DFT results

Task: estimate the r2SCAN meta-GGA result for CuFeCr₄Se₄S₄ in F4̄3m.
Answer: vib. entropy (50 K) 31 J/(mol K), vib. entropy (100 K) 113 J/(mol K), vib. entropy (200 K) 279 J/(mol K), vib. entropy (298 K) 399 J/(mol K), vib. entropy (600 K) 631 J/(mol K) and vib. entropy (1000 K) 808 J/(mol K)

Task: estimate the r2SCAN meta-GGA result for PdNb₂O₆ in C2/c.
Answer: vib. entropy (50 K) 10.8 J/(mol K), vib. entropy (100 K) 40.5 J/(mol K), vib. entropy (200 K) 110.7 J/(mol K), vib. entropy (298 K) 171.0 J/(mol K), vib. entropy (600 K) 305.1 J/(mol K) and vib. entropy (1000 K) 414.0 J/(mol K)

Q: What does r2SCAN+rVV10 give for BaGa2Se4 in I422?
A: The vib. entropy (50 K) is 43.4 J/(mol K), the vib. entropy (100 K) is 110.6 J/(mol K), the vib. entropy (200 K) is 209.3 J/(mol K), the vib. entropy (298 K) is 273.7 J/(mol K), the vib. entropy (600 K) is 392.7 J/(mol K) and the vib. entropy (1000 K) is 480.9 J/(mol K).

Q: What does r2SCAN+U give for AlWO₄ in Cmmm?
A: The vib. entropy (50 K) is 4.8 J/(mol K), the vib. entropy (100 K) is 18.6 J/(mol K), the vib. entropy (200 K) is 55.2 J/(mol K), the vib. entropy (298 K) is 91.2 J/(mol K), the vib. entropy (600 K) is 176.4 J/(mol K) and the vib. entropy (1000 K) is 247.8 J/(mol K).